Simulation summary

[HSE06] CSi (space group Pbca, orthorhombic): volume of the unit cell = 335.4 Å³, number of atoms in the cell = 32, volume per atom = 10.48 Å³
[r²SCAN] SrAu2ZnSn (space group C2): unit-cell volume (Z = 6) = 699.1 Å³